Computed values

| compound | space group | functional | reflectance at a wavelength of 450 nm [%] | reflectance at a wavelength of 550 nm [%] | reflectance at a wavelength of 633 nm [%] | reflectance at a wavelength of 650 nm [%] |
|---|---|---|---|---|---|---|
| Al7Pd4Sr3 | C2/m, no. 12 | r2SCAN meta-GGA | 44 | 53 | 56 | 58 |